cubic Zr3Zn3N (space group Fd-3m) by DFT-r2SCAN => cell volume per atom 15.7 Å³ per atom
AsOF (space group Cc), +2% biaxial strain in the (100) plane by HSE06+D3 => cell volume per atom 18.1 Å³ per atom